Computed values

crystal	symmetry	case	theory	result
Ca4MgSe5	R-3m	electrons	r²SCAN+SOC	Seebeck coefficient at 900 K and a carrier concentration of 1e+18 cm⁻³ -639 μV/K; Seebeck coefficient at 900 K and a carrier concentration of 1e+19 cm⁻³ -441 μV/K; Seebeck coefficient at 900 K and a carrier concentration of 1e+20 cm⁻³ -246 μV/K; Seebeck coefficient at 900 K and a carrier concentration of 1e+21 cm⁻³ -80 μV/K
Cs3As2Cl9	#164	mobile electrons	r²SCAN+SOC	Seebeck coefficient at 900 K and a carrier concentration of 1e+18 cm⁻³ -711 μV/K; Seebeck coefficient at 900 K and a carrier concentration of 1e+19 cm⁻³ -513 μV/K; Seebeck coefficient at 900 K and a carrier concentration of 1e+20 cm⁻³ -315 μV/K; Seebeck coefficient at 900 K and a carrier concentration of 1e+21 cm⁻³ -120 μV/K
Mg3Al14O24	Cm	electrons	r²SCAN+SOC	Seebeck coefficient at 900 K and a carrier concentration of 1e+18 cm⁻³ -519 μV/K; Seebeck coefficient at 900 K and a carrier concentration of 1e+19 cm⁻³ -323 μV/K; Seebeck coefficient at 900 K and a carrier concentration of 1e+20 cm⁻³ -144 μV/K
perovskite KMgF3	Pm-3m	holes	r²SCAN+SOC	Seebeck coefficient at 900 K and a carrier concentration of 1e+18 cm⁻³ 909 μV/K; Seebeck coefficient at 900 K and a carrier concentration of 1e+19 cm⁻³ 710 μV/K; Seebeck coefficient at 900 K and a carrier concentration of 1e+20 cm⁻³ 512 μV/K; Seebeck coefficient at 900 K and a carrier concentration of 1e+21 cm⁻³ 314 μV/K